Computed values

With HSE06+D3(BJ), we obtain for HfZrSn2Se8 [P-1] a conventional cell volume (12 atoms) of 297.6 Å³ and a volume per atom of 24.80 Å³.
Calculations on monoclinic TiPtSe₄ [P2/m, no. 10] with vdW-DF2 yield a conventional cell volume (6 atoms) of 149.0 Å³.
Calculations on monoclinic ZnCd₅Se₃Te₃ [Pm, no. 6] with r2SCAN-L yield a conventional cell volume (12 atoms) of 373.5 Å³.
With r²SCAN, we obtain for monoclinic BaCeCuS₄ [P2₁/m, no. 11] a conventional cell volume (Z = 2) of 321.4 Å³.
Calculations on Li2PbO2 [P212121] with MACE-MPA-0 (machine-learned potential) yield a conventional cell volume of 286.0 Å³, a number of atoms in the cell of 20 and a volume per atom of 14.30 Å³.
Calculations on monoclinic Mg₅TaO₆ [C2/m, no. 12] with MACE-MPA-0 (machine-learned potential) yield a conventional cell volume (24 atoms) of 242.7 Å³.
With GGA-PBEsol, we obtain for monoclinic OsAlO₄ [P2₁/c, no. 14] (remark: doubtful) a conventional cell volume of 118.4 Å³ and a number of formula units Z of 2.
Calculations on hexagonal WSnS₄ [P-6m2, no. 187] with optB88-vdW yield a conventional cell volume of 123.0 Å³, a number of atoms in the cell of 6 and a volume per atom of 20.51 Å³.